Mg3NF3(100) grown on SrS(100) by r2SCAN+rVV10 → work of separation 1.36 J/m², shortest distance across 2.44 Å, interface dipole -0.600 eV
InAl4As4Bi [R3m, no. 160] by PBEsol → lowest optical phonon at the zone centre (negative if imaginary) 30.66 cm⁻¹, mean lattice thermal conductivity at 300 K 13.45 W/(m K), lattice thermal conductivity across the c axis at 300 K 17.03 W/(m K), mean lattice thermal conductivity at 300 K with a single isotope of each element 13.46 W/(m K)
ZnCd2Al2Se6 [P1, no. 1] by LDA (remark: doubtful: it includes the strain energy of another functional's geometry) → formation energy -0.66 eV per atom
Ca2IrO4(201) surface [Cmmm, no. 65], outermost layer O, subsurface Ca2IrO2 by r2SCAN → surface energy 0.82 J/m²
Na3La2PaSe6 [C2/m, no. 12] by r2SCAN+rVV10 → net magnetic moment 0.00 μB per atom
ZrTiIr [I4mm, no. 107] by r2SCAN → bulk modulus 170 GPa
V2O3F [Amm2, no. 38] by r2SCAN+U → energy above hull 3 meV/atom, density 4.43 g/cm³ [expt.: V2O3F (rutile, P42/mnm): density = 4.57 g/cm³ (X-ray density, X-ray cell)]
HfAs2O7 (hafnium pyroarsenate) [P21/c, no. 14], substitutional Cl on the O site, at (0.4, 0.22, 0.91), Wyckoff 4e, for the growth condition that minimizes the defect's E_f by r2SCAN with HSE06 band edges → formation energy with Fermi level at valence band top (charge +1) -1.37 eV, formation energy with Fermi level at valence band top (charge 0) 2.43 eV, formation energy with Fermi level at valence band top (charge -1) 5.17 eV
ordered Hf0.5Zr0.5O2 [P-4m2, no. 115], applied [001]–[110] shear of +3% by PET-OMAD-S (machine-learned potential) → energy relative to the unstrained cell 1.134 meV/atom, shear stress 1.049 GPa
suzukiite (BaVSi2O7), 300 K by r2SCAN+U → median speed (heat carriers along the best direction) 2.8 km/s, median lifetime (heat carriers along the best direction) 11 ps
Be3Hg2ZnS6 [P3m1, no. 156] by r2SCAN+SOC → mean electron effective mass 0.27 electron masses
Cs2KIrF6 [Fm-3m, no. 225] by r2SCAN → mean electron effective mass 2.70 electron masses
γ-trititanium pentoxide by PBEsol+DMFT → largest lasting moment of a d shell in the paramagnet 0.399 μB, largest instantaneous moment of a d shell 1.325 μB
YRu2GeP [I4mm, no. 107] by r2SCAN+rVV10 → density of states within about 0.4 eV of the Fermi level 0.352 states/eV per atom
Bi4V2O11 [P21/c] by r2SCAN → field gradient Vzz (V) 6.03 ×10²¹ V/m², field gradient's asymmetry (V) 0.63, quadrupole coupling size (V) 7.58 MHz, highest NQR line (V) 1.56 MHz
Y2ScRh3Ni3In3 [Imm2, no. 44], biaxially strained by +0.5% in the (010) plane by rev-vdW-DF2 → density of states within about 0.4 eV of the Fermi level 0.667 states/eV per atom
CmSi2 [I41/amd, no. 141] by PBEsol+SOC → net magnetic moment 1.98 μB per atom
Sr2NbWN5 [Cmc21, no. 36] by HSE06 → calculated least direct gap 3.15 eV, calculated band gap with spin-orbit coupling 2.99 eV, calculated least direct gap with spin-orbit coupling 3.14 eV
TlTa3O6(SeO3)2 [P-3m1, no. 164] by r2SCAN (remark: has imaginary modes; without LO-TO splitting) → highest zone-center phonon frequency 1039 cm⁻¹
NaAs [P212121, no. 19] by r2SCAN → volume 24.1 Å³ per atom
Ca2ZnIn [Fm-3m, no. 225] by r2SCAN → shear modulus 21.9 GPa, Young's modulus 55.0 GPa, Poisson ratio 0.26, density 4.07 g/cm³, hydrostatic bulk modulus 37.7 GPa, universal anisotropy index 2.9
TiO2 [P42/mnm], F migration by the interstitial mechanism, rutile, charge +1 by r2SCAN (remark: At the highest saddle the closed shell isn't the lowest electronic state) → migration barrier (along [1 -1 0]) 2.44 eV, upper bound on the migration barrier (in all three dimensions) 2.62 eV
SrAu5Sb2 [Immm, no. 71] by r2SCAN → nearest neighbours (Au–Sb) 2.68 Å, nearest neighbours (Sr–Au) 3.45 Å
L12 TiIr3, substitutional Pt on the Ti site, 1 out of 8 by r2SCAN → substitution energy 3.81 eV
CaFe2Al10 [Cmcm, no. 63] by r2SCAN → net magnetic moment 0.14 μB per atom
Na4Ga2S5 [P21/c, no. 14] by HSE06 → calculated band gap 3.68 eV
Ni6AlSi [P4/mmm, no. 123] by r2SCAN+DMFT at 600 K with a fixed double counting, paramagnetic → paramagnet's gap by DMFT 0.0 eV, mass enhancement by DMFT 1.47, largest instantaneous local moment along one axis by DMFT 0.98 μB, paramagnet's largest lasting local moment along one axis by DMFT 0.10 μB
Si2TeSe3 [Cm] by r2SCAN+rVV10 → elastic constant (C11) 19.7 GPa, elastic constant (C12) 2.7 GPa, elastic constant (C13) 4.3 GPa, elastic constant (C22) 90.1 GPa, elastic constant (C23) 2.7 GPa, elastic constant (C33) 18.7 GPa
1T-TaTe2 [P-3m1] by r2SCAN+rVV10 → barrier to sliding 2.23 meV/Å², barrier to sliding, at the harder gap if there are two 2.23 meV/Å²
amorphous W76B24 by r2SCAN (remark: a learned potential made the glass) → density 17.0 g/cm³
Ba4Pd2Cu [Cm, no. 8] by r2SCAN → states at the Fermi level per eV per atom of its element (Ba 5d) 0.59, states at the Fermi level per eV per atom of its element (Pd 4d) 0.072, states at the Fermi level per eV per atom of its element (Cu 3d) 0.029
Ni3Zn [Pm-3m], on the lattice of Ni3Al by HSE06 → net magnetic moment 0.37 μB per atom